Crystal	Symmetry	Method	Result
TaPdSi	Pnma, no. 62	PET-OMAD-S (machine-learned potential)	unit-cell volume (Z = 4) 176.4 Å³
Au6Sn2Bi3Sb	Amm2	MACE-MPA-0 (machine-learned potential)	unit cell volume 606.9 Å³; number of atoms in the cell 24
Ga$_3$PAs$_2$	P3m1, no. 156	PBE	cell volume V 136.3 Å³; number of atoms in the cell 6
CdPbF6	R-3	optB88-vdW	cell volume V (hexagonal axes, 24 atoms) 371.6 Å³